{"formula": "MgSc5", "sg": "Cm", "xc": "r²SCAN", "Sc 3d orbital occupancy per atom": 1.9, "centre of gravity of the occupied Sc 3d states with respect to the Fermi energy [eV]": -0.86}